crystal	functional	remark	result
amorphous Si59C12H29 (density 2.250 g/cm³)	r²SCAN+rVV10	a learned potential made the glass; the alloy has partly unmixed	harmonic heat capacity at 500 K 1.02 kJ/(kg K); harmonic heat capacity at 600 K 1.08 kJ/(kg K)
amorphous Ti49B31Ta20	DFT (r2SCAN)	a learned potential made the glass	harmonic heat capacity at 500 K 0.366 kJ/(kg K); harmonic heat capacity at 600 K 0.374 kJ/(kg K)
amorphous Co82Zr18	DFT (r2SCAN)	a learned potential made the glass	harmonic heat capacity at 100 K 0.230 kJ/(kg K); harmonic heat capacity at 150 K 0.299 kJ/(kg K); harmonic heat capacity at 200 K 0.332 kJ/(kg K); harmonic heat capacity at 250 K 0.350 kJ/(kg K); harmonic heat capacity at 300 K 0.360 kJ/(kg K); harmonic heat capacity at 400 K 0.371 kJ/(kg K)
amorphous 80HfO2-8.1Y2O3-11.9TiO2 (mol%)	r²SCAN+rVV10	a learned potential made the glass	harmonic heat capacity at 100 K 0.126 kJ/(kg K); harmonic heat capacity at 150 K 0.190 kJ/(kg K); harmonic heat capacity at 200 K 0.240 kJ/(kg K); harmonic heat capacity at 250 K 0.278 kJ/(kg K); harmonic heat capacity at 300 K 0.305 kJ/(kg K); harmonic heat capacity at 400 K 0.340 kJ/(kg K)
amorphous Si0.66Al0.34O0.915N0.61	r²SCAN+rVV10	a learned potential made the glass	harmonic heat capacity at 100 K 0.213 kJ/(kg K); harmonic heat capacity at 150 K 0.371 kJ/(kg K); harmonic heat capacity at 200 K 0.512 kJ/(kg K); harmonic heat capacity at 250 K 0.632 kJ/(kg K); harmonic heat capacity at 300 K 0.732 kJ/(kg K); harmonic heat capacity at 400 K 0.881 kJ/(kg K)
amorphous 25.8B2O3-50.3SiO2-23.9TiO2 (mol%)	r²SCAN+rVV10	a learned potential made the glass	harmonic heat capacity at 100 K 0.292 kJ/(kg K); harmonic heat capacity at 150 K 0.438 kJ/(kg K); harmonic heat capacity at 200 K 0.562 kJ/(kg K); harmonic heat capacity at 250 K 0.668 kJ/(kg K); harmonic heat capacity at 300 K 0.759 kJ/(kg K); harmonic heat capacity at 400 K 0.900 kJ/(kg K)
amorphous 73.4HfO2-12.7Nb2O5-7.6Y2O3-6.3La2O3 (mol%)	r²SCAN+rVV10	a learned potential made the glass	harmonic heat capacity at 500 K 0.374 kJ/(kg K); harmonic heat capacity at 600 K 0.386 kJ/(kg K)
amorphous Sb27As18Se55	r²SCAN+rVV10	a learned potential made the glass	harmonic heat capacity at 100 K 0.207 kJ/(kg K); harmonic heat capacity at 150 K 0.240 kJ/(kg K); harmonic heat capacity at 200 K 0.255 kJ/(kg K); harmonic heat capacity at 250 K 0.263 kJ/(kg K); harmonic heat capacity at 300 K 0.267 kJ/(kg K); harmonic heat capacity at 400 K 0.272 kJ/(kg K)
amorphous Ti57Cu33B10	DFT (r2SCAN)	a learned potential made the glass	harmonic heat capacity at 500 K 0.486 kJ/(kg K); harmonic heat capacity at 600 K 0.491 kJ/(kg K)
amorphous Ge17As8Se75	r²SCAN+rVV10	a learned potential made the glass	harmonic heat capacity at 500 K 0.315 kJ/(kg K); harmonic heat capacity at 600 K 0.317 kJ/(kg K)
amorphous Co58P25B12Fe5	DFT (r2SCAN)	a learned potential made the glass	harmonic heat capacity at 100 K 0.220 kJ/(kg K); harmonic heat capacity at 150 K 0.325 kJ/(kg K); harmonic heat capacity at 200 K 0.391 kJ/(kg K); harmonic heat capacity at 250 K 0.434 kJ/(kg K); harmonic heat capacity at 300 K 0.461 kJ/(kg K); harmonic heat capacity at 400 K 0.493 kJ/(kg K)
amorphous Hf0.91Zr0.09O1.797N0.135	r²SCAN+rVV10	a learned potential made the glass	harmonic heat capacity at 500 K 0.324 kJ/(kg K); harmonic heat capacity at 600 K 0.335 kJ/(kg K)
amorphous Co84B16	DFT (r2SCAN)	a learned potential made the glass	harmonic heat capacity at 100 K 0.231 kJ/(kg K); harmonic heat capacity at 150 K 0.321 kJ/(kg K); harmonic heat capacity at 200 K 0.374 kJ/(kg K); harmonic heat capacity at 250 K 0.406 kJ/(kg K); harmonic heat capacity at 300 K 0.427 kJ/(kg K); harmonic heat capacity at 400 K 0.450 kJ/(kg K)
amorphous Zr51La20Ta19Cu10	DFT (r2SCAN)	a learned potential made the glass; the alloy has partly unmixed	harmonic heat capacity at 500 K 0.214 kJ/(kg K); harmonic heat capacity at 600 K 0.215 kJ/(kg K)
amorphous Ge46Se54	r²SCAN+rVV10	a learned potential made the glass	harmonic heat capacity at 500 K 0.322 kJ/(kg K); harmonic heat capacity at 600 K 0.324 kJ/(kg K)
amorphous 45BaO-55TeO2 (mol%)	r²SCAN+rVV10	a learned potential made the glass	harmonic heat capacity at 100 K 0.198 kJ/(kg K); harmonic heat capacity at 150 K 0.250 kJ/(kg K); harmonic heat capacity at 200 K 0.286 kJ/(kg K); harmonic heat capacity at 250 K 0.313 kJ/(kg K); harmonic heat capacity at 300 K 0.332 kJ/(kg K); harmonic heat capacity at 400 K 0.358 kJ/(kg K)